DFT results

With r2SCAN, we obtain for Fe8Rh3Al (space group Pm) a total magnetic moment per formula unit of 24.56 μB.

With r2SCAN+U, we obtain for SrFe2O4 (space group P21/c) a total magnetic moment per formula unit of 0.00 μB.

With r2SCAN, we obtain for rhombohedral K4BeTe3O12 (space group No. 166) a total magnetic moment per formula unit of 0.00 μB.

Calculations on rhombohedral Fe5Co3 (space group No. 155) with r2SCAN (remark: another spin order may be lower) yield a total magnetic moment per formula unit of 19.14 μB.

Calculations on monoclinic NbI3F2 (space group No. 11) with r2SCAN+D4 yield a total magnetic moment per formula unit of 0.00 μB.

Calculations on tetragonal Ac2AlTiO5N (space group No. 107) with HSE06 yield a total magnetic moment per formula unit of 0.00 μB.

With r2SCAN+rVV10, we obtain for hexagonal KTi3Sn2Sb3 (space group No. 191) a total magnetic moment per formula unit of 0.00 μB.

Calculations on rhombohedral Sc4ZrAu5 (space group No. 166) with r2SCAN yield a total magnetic moment per formula unit of 0.00 μB.

With r2SCAN, we obtain for monoclinic Nb2Se3 (space group No. 11) a total magnetic moment per formula unit of 0.00 μB.

With r2SCAN, we obtain for rhombohedral Ba2AcNbO6 (space group No. 148) a total magnetic moment per formula unit of 0.00 μB.

With PBE, we obtain for orthorhombic CsLiBeCl4 (space group No. 40) a total magnetic moment per formula unit of 0.00 μB.

With PBE+U, we obtain for tetragonal AgInV2O6 (space group No. 123) (remark: doubtful; another spin order may be lower) a total magnetic moment per formula unit of 1.58 μB.

With r2SCAN+rVV10, we obtain for tetragonal calcium thioaluminate (CaAl2S4) (space group No. 82) a total magnetic moment per formula unit of 0.00 μB.

With r2SCAN, we obtain for tetragonal KLaNi4Si4 (space group No. 123) a total magnetic moment per formula unit of 0.00 μB.

With optB88-vdW, we obtain for orthorhombic LaYMn4Si4 (space group No. 65) (remark: another spin order may be lower) a total magnetic moment per formula unit of 7.12 μB.

Calculations on cubic ScZr3N4 (space group No. 221) with r2SCAN+rVV10 yield a total magnetic moment per formula unit of 0.00 μB.

With r2SCAN+rVV10, we obtain for CaSi2P2F2 (space group P3m1) a total magnetic moment per formula unit of 0.00 μB.

Calculations on hexagonal Pt3GaSi4 (space group No. 194) with r2SCAN yield a total magnetic moment per formula unit of 0.00 μB.

Calculations on C15 SrIr2 with r2SCAN yield a total magnetic moment per formula unit of 0.5 μB.

Calculations on orthorhombic diselenium diiodide (Se2I2) (space group No. 41) with r2SCAN+rVV10 yield a total magnetic moment per formula unit of 0.00 μB.

Calculations on CrZrOF5 (space group P1) with r2SCAN+U yield a total magnetic moment per formula unit of 0.00 μB.

Calculations on tetragonal Ag6MnO4 (space group No. 137) with PBE+U yield a total magnetic moment per formula unit of 0.00 μB.

Calculations on MoFeGa2Ge2 (space group P-4m2) with LDA (remark: another spin order may be lower) yield a total magnetic moment per formula unit of 2.21 μB.

Calculations on orthorhombic Tb3Ag3Ga8 (space group No. 71) with r2SCAN (remark: 4f moments left out) yield a total magnetic moment per formula unit of 0.00 μB.